Computed values

- Ba₄MgSe₅ [R-3m, rhombohedral]: DFT-PBEsol unit cell volume (hexagonal axes) 953.5 Å³, number of formula units Z 3
- HgZn₂S₂Te [P3m1, trigonal]: DFT-r2SCAN cell volume V 147.8 Å³, number of atoms in the cell 6, volume per atom 24.64 Å³
- Zr₂PdCu [P4/mmm, tetragonal]: MACE-MPA-0 (machine-learned potential) unit-cell volume (4 atoms) 72.81 Å³
- Hf24MnSi15 [Imm2]: DFT-r2SCAN unit-cell volume (80 atoms) 1441 Å³, volume per atom 18.01 Å³
- NaO [Cmce, orthorhombic]: DFT (LDA) volume of the conventional unit cell (16 atoms) 194.7 Å³
- Ta₂NiH₃ [Cc, monoclinic]: DFT-r2SCAN unit cell volume (24 atoms) 211.0 Å³, volume per atom 8.790 Å³
- Mn₃AuN [P-4m2, tetragonal]: SevenNet-0 (machine-learned potential) (remark: doubtful) unit cell volume (Z = 1) 61.58 Å³
- Na₆Si₂Se₇ [C2/c, monoclinic]: DFT-r2SCAN volume of the unit cell (60 atoms) 1546 Å³
- Na₂Li₂PtO₄ [C2/m, monoclinic]: DFT-PBEsol cell volume (18 atoms) 202.4 Å³
- Y₂Hf₂GeSi [P4mm, tetragonal]: SCAN unit cell volume 133.9 Å³, number of formula units Z 1, volume per atom 22.31 Å³
- SrAl₂O₄ [P2₁, monoclinic]: HSEsol unit cell volume 375.2 Å³, number of formula units Z 4
- ScPtPdCu [Pmmm, orthorhombic]: rMS-RPBEl unit cell volume 60.20 Å³, number of atoms in the cell 4, volume per atom 15.05 Å³
- La₂LuScO₆ [P2₁/c, monoclinic]: DFT-HSE06 conventional cell volume 279.2 Å³, number of atoms in the cell 20
- ZnCd3O4 [Pm-3m]: DFT-PBEsol unit cell volume 98.88 Å³, number of atoms in the cell 8
- kesterite-type Cu₂HgSnS₄: DFT-PBE volume of the conventional unit cell 351.9 Å³, number of formula units Z 2
- Bi₄MnFe₃O₁₂ [P1, triclinic]: r²SCAN+U cell volume (Z = 1) 268.8 Å³
- Li₃In₂ [R-3m, rhombohedral]: DFT-PBE cell volume V (hexagonal axes, Z = 3) 286.7 Å³
- ScMo2C2H [Immm]: DFT-PBEsol unit cell volume (Z = 2) 125.3 Å³
- Ba₂NI [R-3m, rhombohedral]: r²SCAN+rVV10 volume of the conventional unit cell (hexagonal axes) 375.5 Å³, number of atoms in the cell 12, volume per atom 31.29 Å³
- LaSO [Cmce, orthorhombic]: DFT-PBEsol unit cell volume 452.3 Å³, number of formula units Z 8
- Li₄SiGeS₆ [Cm, monoclinic]: PET-MAD-S 1.6 (machine-learned potential) conventional cell volume (24 atoms) 473.9 Å³
- HfZrO₄ [Pmma, orthorhombic]: DFT-r2SCAN unit cell volume 170.2 Å³, number of atoms in the cell 12
- CdGeTeO₆ [P312, trigonal]: SevenNet-l3i5+D3(BJ) (machine-learned potential) unit-cell volume 110.1 Å³, number of formula units Z 1
- CsNaAg₂Se₂ [P-3m1, trigonal]: MS-PBEl cell volume 169.0 Å³, number of formula units Z 1, volume per atom 28.17 Å³